* ordered Nb₀.₅Ta₀.₅MoS₄ in P6̄m2, No. 187: DFT (LDA) cell volume (12 atoms) 212.5 Å³
* TaNiPt₂ in I4/mmm, No. 139: DFT (r2SCAN) cell volume (8 atoms) 115.8 Å³
* PbGe2SiO8 in Cmm2: DFT-PBEsol cell volume 241.9 Å³, number of atoms in the cell 24
* δ-TiN: DFT (LDA) cell volume (8 atoms) 72.88 Å³
* Cs2CoAuF6 in I4/mmm: r²SCAN+U cell volume (20 atoms) 348.8 Å³
* CaGa₂Te₄ in P4̄2m, No. 111: DFT (r2SCAN) cell volume 258.6 Å³, number of atoms in the cell 7
* Ba₂As in Fm3̄m, No. 225: rev-vdW-DF2 cell volume 472.5 Å³, number of atoms in the cell 12, volume per atom 39.37 Å³
* B₃PAsSb in Cm, No. 8: DFT (r2SCAN) cell volume 171.5 Å³, number of atoms in the cell 12